Calculated properties

Compound	Symmetry	Method	Result
rhombohedral RuMgLa2O6	R-3	r²SCAN	stiffness matrix element C15 -0.6 GPa
monoclinic V2Fe2O7	C2/m	r2SCAN+U and HSE06	maximum polar-mode LO frequency ω_LO 1002 cm⁻¹
zinc-blende AlAs	F-43m	r²SCAN	energy separation between the two highest valence bands 0.00 eV
monoclinic YbPbF5	C2/c	r²SCAN	NN Yb–F separation 2.21 Å; NN Pb–F separation 2.56 Å